According to r2SCAN+U, BaLu2NiO5 (barium lutetium nickel oxide) in Pnma, #62 has a largest atomic moment of 1.61 μB, a magnetisation of 0.00 T and a lead of parallel spins over the best other order of -2 meV per magnetic atom.